Q: What does MACE-MPA-0 (machine-learned potential) give for Mo3Hf2Ta3C8 in P2/m?
A: The unit cell volume is 178.7 Å³, the number of formula units Z is 1 and the volume per atom is 11.17 Å³.

Task: estimate the r2SCAN result for VTc7 in P-6m2.
Answer: cell volume (8 atoms) 113.2 Å³ and volume per atom 14.15 Å³

Q: What does PBE give for Ni3Y2S2 in R-3m?
A: The unit cell volume (hexagonal axes) is 360.0 Å³, the number of formula units Z is 3 and the volume per atom is 17.14 Å³.

Q: What does r²SCAN+rVV10 give for Mg6GaBi3 in Pbam?
A: The conventional cell volume is 517.4 Å³ and the number of atoms in the cell is 20.

Q: What does r2SCAN give for ZrAu in Pm-3m?
A: The volume of the conventional unit cell (2 atoms) is 39.80 Å³.

Task: estimate the WC result for rutile-type RuO2.
Answer: volume of the conventional unit cell (6 atoms) 61.59 Å³

Q: What does r2SCAN give for KMn2N2 in I4/mmm?
A: The conventional cell volume (Z = 2) is 151.4 Å³ and the volume per atom is 15.14 Å³.

Q: What does PET-OMAD-S (machine-learned potential) give for As3SbSeTe5 in Cm?
A: The unit cell volume (Z = 2) is 544.2 Å³ and the volume per atom is 27.21 Å³.

Q: What does LDA give for alpha-cristobalite GeO2 in P41212?
A: The unit-cell volume (Z = 4) is 164.4 Å³ and the volume per atom is 13.70 Å³.

Task: estimate the r2SCAN result for TcGaSi in P4/nmm.
Answer: unit cell volume (6 atoms) 80.88 Å³

Task: estimate the r2SCAN result for Li17Fe6N12 in I222.
Answer: unit cell volume (70 atoms) 651.7 Å³

Q: What does rev-vdW-DF2 give for BaHSCl in C2/m?
A: The conventional cell volume (16 atoms) is 438.1 Å³.

Q: What does r2SCAN give for Sc2SeS in P63/mmc?
A: The unit cell volume is 151.3 Å³ and the number of formula units Z is 2.

Task: estimate the r2SCAN result for Ni3Ga2Al in Cmcm.
Answer: unit cell volume 284.4 Å³, number of formula units Z 4 and volume per atom 11.85 Å³

Task: estimate the optB88-vdW result for HfTeH2 in R3m.
Answer: cell volume V (hexagonal axes, Z = 3) 167.0 Å³

Q: What does PET-OMat-S (machine-learned potential) give for WSiO4 in I41md?
A: The unit cell volume (24 atoms) is 244.4 Å³.

Q: What does PET-OMat-S (machine-learned potential) give for Ti3Pt3Ge2Si in P3m1?
A: The volume of the unit cell is 158.6 Å³ and the number of atoms in the cell is 9.

Task: estimate the r2SCAN result for Y4InN5 in I4/mmm.
Answer: conventional cell volume (20 atoms) 286.2 Å³

Q: What does r2SCAN give for CdPb4S5 in I4/mmm?
A: The unit cell volume is 515.1 Å³ and the number of formula units Z is 2.

Q: What does PBE give for rock-salt TlBr in Fm-3m?
A: The unit cell volume (8 atoms) is 309.0 Å³.

Task: estimate the PBE result for GaBAs2 in P-4m2.
Answer: cell volume 73.92 Å³ and number of atoms in the cell 4

Q: What does r2SCAN give for In3Ga4P6As in R3m?
A: The unit cell volume (hexagonal axes, Z = 3) is 962.5 Å³.

Q: What does PET-OMat-S (machine-learned potential) give for YGa2Al3N6 in P3m1?
A: The cell volume is 146.0 Å³, the number of atoms in the cell is 12 and the volume per atom is 12.17 Å³.

Task: estimate the r2SCAN result for Sc2AlN3 in I4/mmm.
Answer: conventional cell volume (Z = 2) 125.9 Å³